[DFT-r2SCAN] Na₄S₈Sm₃Tm (R3̄m): Tm–S nearest-neighbor distance = 2.73 Å, Sm–S nearest-neighbor distance = 2.79 Å, Na–S nearest-neighbor distance = 2.91 Å
[DFT-r2SCAN] AlCa₂O₅Rh (Cmc2₁): energy spacing of the two uppermost valence bands = 0.03 eV
[r2SCAN+rVV10] BAsO₄(100) covered by MoGe₂(100) (remark: this method failed a lab check: work of separation): W_sep = 1.03 J m-2
[DFT-PBEsol] Al₄AsCu₂PSe₄ (C222): average electron effective mass = 0.18 m_e
[DFT-r2SCAN] rock-salt ZnS (Fm-3m): highest Γ-point phonon frequency of the simulation cell = 277.4 cm-1
[DFT-r2SCAN] BaCu3O4 (Cmmm), +2% biaxial strain in the (010) plane: lowest optical-branch frequency at the BZ center (negative for an imaginary mode) = 100.4 cm-1
[DFT-r2SCAN] Pt₂SnSr₂ (Immm): ρ × λ (worst axis) = 82.3 ×10⁻¹⁶ Ω m²
[DFT-HSE06] YNiGa (Pnma), (010) surface, 8.5 Å film: average DOS within approximately ±0.2 eV of the Fermi level = 0.466 states/eV per atom